Calculated properties

HSE06 with r2SCAN's spin-orbit shift predicts that MoSSe on ZrSe2 has a calculated lower sheet's gap of 1.075 eV and a calculated upper sheet's gap of 1.938 eV.
r2SCAN+rVV10 predicts that C15H11Cl2NO4 (space group P-1, triclinic) has an electron density of states mass of 11 m_e, an effective density of conduction states at 300 K of 8.9e+20 per cm³, a distance to the next conduction band of 0.08 eV, a hole mass of 30 m_e, a hole density of states mass of 13 m_e and an effective density of valence states at 300 K of 1.2e+21 per cm³.
r²SCAN predicts that YBi(AsO4)2 (space group I-4m2) has a highest polar longitudinal frequency of 915 cm-1.
r2SCAN+rVV10 predicts that RuBrCl6 (space group C2/c, monoclinic) has a distance to the next valence band of its spin of 0.00 eV.
r²SCAN predicts that MnFePd6 (space group P4/mmm, tetragonal) has a bulk modulus of 175 GPa.
r²SCAN predicts that ordered ScCd0.2Zn0.8 (space group P4/mmm, tetragonal) has an interband ε2 (3 eV) of 11 and an interband ε2 (5 eV) of 7.6.
r2SCAN+U predicts that Cu3Co3Te2O12 (space group I2_13, cubic) has a sizes of spin moments (with spin-orbit coupling, Cu) of 0.72 μB, a sizes of spin moments (with spin-orbit coupling, Co) of 2.59 μB and a net spin moment (with spin-orbit coupling) of 3.00 μB per formula unit.
r2SCAN with spin–orbit coupling predicts that beta-GaSe (space group P6_3/mmc, hexagonal) has a undoped conductivity over relaxation time (900 K) of 0.0010 ×10¹⁸ per Ω m s.